crystal  symmetry  theory  result
Al2NP  P3m1  DFT (PBE)  volume of the unit cell (4 atoms) 60.99 Å³
trigonal BiNb2Te3  P-3m1  SCAN+rVV10  cell volume 296.5 Å³; number of formula units Z 2
rhombohedral MgHgBe2Te4  R3m  hybrid DFT (HSE06)  conventional cell volume (hexagonal axes, 24 atoms) 674.5 Å³
periclase (MgO)  -  SCAN  cell volume V (8 atoms) 74.25 Å³
triclinic BiSbP2O10  P-1  MACE-MPA-0 (machine-learned potential)  volume of the unit cell 192.6 Å³; number of formula units Z 1; volume per atom 13.75 Å³
trigonal Na2PbHfSi2O8  P-3m1  hybrid DFT (HSE06)  volume of the conventional unit cell (14 atoms) 178.5 Å³
hexagonal Ge3As2Te6  P63mc  rev-vdW-DF2  unit cell volume 606.3 Å³; number of atoms in the cell 22
ZrTaSnSe6  P3m1  r2SCAN+D3(BJ)  cell volume V (9 atoms) 220.8 Å³
monoclinic ZnCd2C3N6  C2/m  PET-OMat-S (machine-learned potential)  cell volume V 306.7 Å³; number of atoms in the cell 24
Ni3AgCu2Au2  R3m  DFT (r2SCAN)  cell volume (hexagonal axes) 319.4 Å³; number of atoms in the cell 24
hexagonal TiWC2  P63/mmc  DFT (r2SCAN)  unit cell volume 162.7 Å³; number of formula units Z 4
triclinic KSeCN  P-1  r2SCAN+rVV10  volume of the conventional unit cell 192.5 Å³; number of formula units Z 2
monoclinic BaSrSnTe3  C2/m  MACE-MPA-0 (machine-learned potential)  conventional cell volume 929.4 Å³; number of atoms in the cell 24
Ti4N5  Cmcm  DFT (r2SCAN)  volume of the unit cell 351.4 Å³; number of formula units Z 4
orthorhombic NbB2  Pmmn  DFT (r2SCAN)  unit cell volume 63.48 Å³; number of formula units Z 2
Rh2CuAl  Fm-3m  rMS-RPBEl  volume of the conventional unit cell (Z = 4) 208.4 Å³
tetragonal ZrAlSe  P4/nmm  DFT (PBEsol)  cell volume V (6 atoms) 115.6 Å³
trigonal V2Cr3Si  P-3m1  DFT (r2SCAN)  cell volume V 76.14 Å³; number of atoms in the cell 6; volume per atom 12.69 Å³
trigonal CsRb3HgAs2  P-3m1  r2SCAN+rVV10  unit-cell volume 605.9 Å³; number of formula units Z 2
rhombohedral C  R-3m  rev-vdW-DF2  unit cell volume (hexagonal axes, 12 atoms) 108.2 Å³
rhombohedral Si3C  R3m  Tersoff (force field)  unit cell volume (hexagonal axes, 12 atoms) 173.5 Å³; volume per atom 14.46 Å³
orthorhombic MgCoO2  Pmmm  DFT (PBE)  unit cell volume 37.95 Å³; number of atoms in the cell 4; volume per atom 9.488 Å³
hexagonal InAlSn4C2  P-6m2  DFT (PBEsol)  cell volume 154.9 Å³; number of formula units Z 1; volume per atom 19.36 Å³
rhombohedral ZnSb2S  R3m  PET-MAD-S 1.6+D3(BJ) (machine-learned potential)  conventional cell volume (hexagonal axes) 323.2 Å³; number of formula units Z 3